Simulation summary

MnGaAl2 in I4/mmm by DFT (r2SCAN) -> unit cell volume 117.0 Å³, number of atoms in the cell 8
VFeRuGe in F-43m, no. 216 by DFT (r2SCAN) -> volume of the conventional unit cell 205.8 Å³, number of formula units Z 4, volume per atom 12.86 Å³
scandium(III) oxide (Sc$_{2}$O$_{3}$) in R-3, no. 148 by rigid-ion Morse (force field) -> volume of the conventional unit cell (hexagonal axes, 30 atoms) 371.1 Å³, volume per atom 12.37 Å³
Sr$_{3}$Cr$_{2}$O$_{8}$ in R-3m, no. 166 by HSE06+D3 -> unit cell volume (hexagonal axes) 524.2 Å³, number of atoms in the cell 39, volume per atom 13.44 Å³
PtTlF$_{6}$ in C2/m, no. 12 by optB88-vdW -> cell volume 224.8 Å³, number of atoms in the cell 16
K$_{4}$H$_{3}$Br in Pm-3m, no. 221 by DFT-PBEsol -> unit-cell volume (8 atoms) 222.7 Å³
HfVN2 in P-6m2 by DFT-PBEsol -> unit cell volume (4 atoms) 40.15 Å³, volume per atom 10.04 Å³
Zr$_{3}$Pt$_{2}$ in P-3m1, no. 164 by MS-B86bl -> conventional cell volume 106.7 Å³, number of formula units Z 1
cobalt digermanide (CoGe$_{2}$) in Fm-3m, no. 225 by DFT (r2SCAN) -> unit cell volume 175.7 Å³, number of atoms in the cell 12
Zr$_{6}$Co$_{2}$N in P2$_{1}$/c, no. 14 by DFT (r2SCAN) -> cell volume 325.1 Å³, number of formula units Z 2, volume per atom 18.06 Å³
MnZn3N in P4/mmm by DFT-PBEsol -> unit cell volume 63.59 Å³, number of formula units Z 1, volume per atom 12.72 Å³
LaTaO4 in C2/c by DFT-PBEsol -> conventional cell volume (24 atoms) 324.7 Å³